| Formula | Space group | System | Functional | Remark | Formation energy in the +3 charge state with the Fermi level at the valence band maximum [eV] | Formation energy in the +2 charge state with the Fermi level at the valence band maximum [eV] | Formation energy in the +1 charge state with the Fermi level at the valence band maximum [eV] | Formation energy in the 0 charge state with the Fermi level at the valence band maximum [eV] | Formation energy in the -1 charge state with the Fermi level at the valence band maximum [eV] |
|---|---|---|---|---|---|---|---|---|---|
| ordered Ga1.5Al0.5O3 | R-3, No. 148 | N at the O position, 18f site at (0.0, 0.3, 0.38), most favorable growth conditions for the defect | r²SCAN with HSE06 band edges | further charges may be stable | -1.05 | 0.03 | 1.37 | 2.77 | 5.15 |